DFT results

amorphous Ge22Te78 oxide
functional: r²SCAN+rVV10
remark: a learned potential made the glass; this method failed its lab check; its conductivities tend to be low
Allen-Feldman thermal conductivity (100 K): 0.284 W/(m K)
Allen-Feldman thermal conductivity (150 K): 0.363 W/(m K)
Allen-Feldman thermal conductivity (200 K): 0.419 W/(m K)
Allen-Feldman thermal conductivity (250 K): 0.459 W/(m K)
Allen-Feldman thermal conductivity (400 K): 0.527 W/(m K)
Allen-Feldman thermal conductivity (500 K): 0.548 W/(m K)